r²SCAN + spin-orbit coupling gives Ba3 Ga2 O6 [I4/mmm, no. 139] a Seebeck tensor component S$_{aa}$ at 900 K without doping of -483 uV/K and an intrinsic c-axis thermopower at 900 K of -783 uV/K. HSE06 + spin-orbit coupling predicts that Ag3 Li1 O2 [Ibam, no. 72] has a 900 K thermoelectric power (TEP) without doping of -209 uV/K. r²SCAN + spin-orbit coupling predicts that Ba2 Se2 Te1 [I4/mmm, no. 139] has a 900 K thermoelectric power (TEP) without doping of -241 uV/K. HSE06 + spin-orbit coupling gives Ge1 Ni1 Zr1 [Pnma, no. 62] an intrinsic c-axis thermopower at 300 K of -36 uV/K, an intrinsic c-axis thermopower at 600 K of -75 uV/K and an intrinsic c-axis thermopower at 900 K of -97 uV/K. HSE06 + spin-orbit coupling predicts that Al4 C6 Zr3 [R$\bar{3}$m, no. 166] has a 600 K thermoelectric power (TEP) without doping of -1 uV/K and a 900 K thermoelectric power (TEP) without doping of -1 uV/K. r²SCAN + spin-orbit coupling gives Cd2TeS [P-4m2] (remark: The undoped crystal's own electrons and holes change the coefficient by 10 μV/K or more up to 10¹⁸ per cm³ at 900 K, and the second set's often at heavier doping and lower temperature too. Those values hang on the gap, and on giving electrons and holes the same relaxation time. r2SCAN usually makes a gap too narrow. HSE06 gives these bands a gap of 1.15 eV) a 600 K thermoelectric power (TEP) without doping of -442 uV/K and a 900 K thermoelectric power (TEP) without doping of -304 uV/K. HSE06 + spin-orbit coupling gives WAl5 [P6322] a 300 K thermoelectric power (TEP) without doping of 0 uV/K and a 600 K thermoelectric power (TEP) without doping of 0 uV/K. r²SCAN + spin-orbit coupling gives AgCd2GaSe4 [I-42m] (remark: The undoped crystal's own electrons and holes change the coefficient by 10 μV/K or more up to 10¹⁸ per cm³ at 900 K, and the second set's often at heavier doping and lower temperature too. Those values hang on the gap, and on giving electrons and holes the same relaxation time. r2SCAN usually makes a gap too narrow. HSE06 gives these bands a gap of 1.39 eV) a Seebeck tensor component S$_{aa}$ at 600 K without doping of -582 uV/K, a Seebeck tensor component S$_{aa}$ at 900 K without doping of -398 uV/K, an intrinsic c-axis thermopower at 600 K of -555 uV/K and an intrinsic c-axis thermopower at 900 K of -390 uV/K.